Simulation summary

Calculations on Al2CO (No. 115) (evaluated at temperature T = 600 K) with DFT-r2SCAN yield a lattice thermal conductivity along the a axis within a single 100 nm grain of 19 W/(m K), a b-axis lattice thermal conductivity of a single 100 nm grain of 19 W/(m K) and a phonon thermal conductivity in the c direction inside one 100 nm grain of 13 W/(m K).

With DFT-r2SCAN, we obtain for Li4TiO4 (No. 63) (evaluated at temperature T = 300 K) a lattice thermal conductivity along the a axis within a single 100 nm grain of 6.9 W/(m K), a b-axis lattice thermal conductivity of a single 100 nm grain of 5.8 W/(m K) and a phonon thermal conductivity in the c direction inside one 100 nm grain of 8.2 W/(m K).

Calculations on CoMnSeO6 (C2/c) (at 300 K) with r2SCAN+U yield a lattice thermal conductivity along the a axis within a single 100 nm grain of 13 W/(m K), a b-axis lattice thermal conductivity of a single 100 nm grain of 14 W/(m K) and a phonon thermal conductivity in the c direction inside one 100 nm grain of 6.8 W/(m K).

Calculations on AuIn3O6 (No. 2) (evaluated at temperature T = 600 K) with DFT-r2SCAN yield a lattice thermal conductivity along the a axis within a single 100 nm grain of 3.0 W/(m K), a b-axis lattice thermal conductivity of a single 100 nm grain of 3.2 W/(m K) and a phonon thermal conductivity in the c direction inside one 100 nm grain of 2.5 W/(m K).